First-principles data

PdPr2PbO7 (space group Imma) by r2SCAN (remark: 4f moments left out) => magnetic moment per atom 0.00 μB per atom
AgFeS2O8 (space group C2/m) by r2SCAN+U => magnetic moment per atom 0.00 μB per atom
PdCuCsS5 (space group P21/m) by r2SCAN+rVV10 => magnetic moment per atom 0.00 μB per atom
rutile MoO2 (space group P42/mnm) by PBEsol => magnetic moment per atom 0.62 μB per atom
RuNbO4 (space group I41md) by HISS => magnetic moment per atom 0.17 μB per atom
Cs2Mn3S4 (space group C222) by r2SCAN+rVV10 => magnetic moment per atom 0.56 μB per atom
ZnUF6 (space group C2/m) by r2SCAN+U => magnetic moment per atom 0.25 μB per atom
MnCuLa2S5 (space group Cmc21) by r2SCAN => magnetic moment per atom 0.44 μB per atom
Sr2NiB2O6 (space group C2/m) by r2SCAN+U => magnetic moment per atom 0.00 μB per atom
NbZr4Te4 (space group I4/m) by r2SCAN => magnetic moment per atom 0.00 μB per atom
SnCo7 (space group Fm-3m), same cell size and shape as Rh7Sn by OFR2 => magnetic moment per atom 1.48 μB per atom
KRuO3 (space group P21/c), +0.5% biaxial strain in the (001) plane by PBEsol (remark: doubtful: the cell isn't fully relaxed) => magnetic moment per atom 0.05 μB per atom
GaBa2GeN (space group P21/m) by r2SCAN => magnetic moment per atom 0.00 μB per atom
L12 Co3Ti by r2SCAN => magnetic moment per atom 0.71 μB per atom
Co6O7 (space group C2/m) by r2SCAN+U+rVV10 => magnetic moment per atom 0.00 μB per atom
Ru7Fe (space group Fm-3m), same cell size and shape as TiRu7 by rSCAN => magnetic moment per atom 0.26 μB per atom